Calculated properties

Formula & Symmetry & Functional & Conventional cell volume (6 atoms) [Å³] \\
\hline
SnGe$_{2}$SeTe$_{2}$ & P-3m1 & PET-OMat-S (machine-learned potential) & 164.1 \\